Within HSE06, the U 4f7/2 core level of monoclinic C2H3O7PU (space group P2_1/c) is found to have a binding energy with respect to the top of the valence band of 376.83 eV.
The Mg 2p core level of Cu2MgO4 (space group I41/a) (reference: magnesium, in space group 194) was studied in r2SCAN, where its binding energy with respect to the top of the valence band equals 48.19 eV, its core-level binding energy shift equals -1.31 eV, its core-level shift in the initial-state approximation equals -3.15 eV and its final-state contribution to the core-level shift equals 1.84 eV.
The P 2p core level of chalcopyrite MgSiP2 (space group I-42d) (reference: CoP, in space group 62) was studied in r2SCAN, where its binding energy with respect to the top of the valence band equals 127.41 eV, its core-level binding energy shift equals -2.09 eV, its core-level shift in the initial-state approximation equals -2.81 eV and its final-state contribution to the core-level shift equals 0.72 eV.
Within r2SCAN, the Mg 2p core level of trigonal BaCa2MgSi2O8 (space group P-3) (reference: magnesium, in space group 194) is found to have a binding energy with respect to the top of the valence band of 48.08 eV, a core-level binding energy shift of -1.42 eV, a core-level shift in the initial-state approximation of -3.93 eV and a final-state contribution to the core-level shift of 2.51 eV.
The Ba 3d core level of orthorhombic BaTi4O9 (BT4) (space group Pmmn) (reference: barium, in space group 229) was studied in r2SCAN, where its binding energy with respect to the top of the valence band equals 778.61 eV, its core-level binding energy shift equals -1.89 eV, its core-level shift in the initial-state approximation equals -3.80 eV and its final-state contribution to the core-level shift equals 1.91 eV.
Within HSE06, the Sb 3d5/2 core level of trirutile nickel(II) antimonate is found to have a binding energy with respect to the top of the valence band of 525.32 eV.
Within r2SCAN, the Y 3d core level of monoclinic LaY7O12 (space group C2/c) (reference: yttrium, in space group 194) is found to have a binding energy with respect to the top of the valence band of 154.64 eV, a core-level binding energy shift of -1.16 eV, a core-level shift in the initial-state approximation of -3.59 eV and a final-state contribution to the core-level shift of 2.43 eV.
Within r2SCAN+U, the V 2p3/2 core level of CaV4O9 (space group P4/n) is found to have a binding energy with respect to the top of the valence band of 516.81 eV.
Within r2SCAN, the Y 3d core level of tetragonal yttrium orthoniobate (space group I4_1/a) (reference: yttrium, in space group 194) is found to have a binding energy with respect to the top of the valence band of 155.02 eV, a core-level binding energy shift of -0.78 eV, a core-level shift in the initial-state approximation of -3.13 eV and a final-state contribution to the core-level shift of 2.35 eV.
The V 2p3/2 core level of tetragonal Zn2VO(PO4)2 (space group I4cm) was studied in HSE06, where its binding energy with respect to the top of the valence band equals 513.97 eV.
The O 1s core level of Sr3GeO (space group Pnma) (reference: IrO2, in space group 136) was studied in r2SCAN, where its binding energy with respect to the top of the valence band equals 529.90 eV, its core-level binding energy shift equals -0.10 eV, its core-level shift in the initial-state approximation equals -1.08 eV and its final-state contribution to the core-level shift equals 0.98 eV.
Within HSE06, the Zn 2p3/2 core level of rhombohedral ZnIn4P4S (space group R3m) is found to have a binding energy with respect to the top of the valence band of 1018.88 eV.
Within r2SCAN, the Sn 3d core level of α-tin(II) sulfide (reference: white tin, in space group 141) is found to have a binding energy with respect to the top of the valence band of 485.58 eV, a core-level binding energy shift of 0.68 eV, a core-level shift in the initial-state approximation of -0.19 eV and a final-state contribution to the core-level shift of 0.87 eV.
The N 1s core level of monoclinic Al7BN8 (space group Cm) was studied in HSE06, where its binding energy with respect to the top of the valence band equals 394.00 eV.
The S 2p core level of cubic Ag3TaS4 (space group P-43m) (reference: 2H-TaS2, in space group 194) was studied in r2SCAN, where its binding energy with respect to the top of the valence band equals 161.55 eV, its core-level binding energy shift equals 0.74 eV, its core-level shift in the initial-state approximation equals 0.13 eV and its final-state contribution to the core-level shift equals 0.61 eV.
The O 1s core level of Ca2CrNbO6 (space group P21/c) was studied in r2SCAN+U, where its binding energy with respect to the top of the valence band equals 528.68 eV.
The Nb 3d5/2 core level of wolframite-type scandium orthoniobate (space group P2/c) was studied in HSE06, where its binding energy with respect to the top of the valence band equals 202.85 eV.
Within HSE06, the O 1s core level of rhombohedral ordered LiTa0.5Nb0.5O3 (space group R3) is found to have a binding energy with respect to the top of the valence band of 526.20 eV.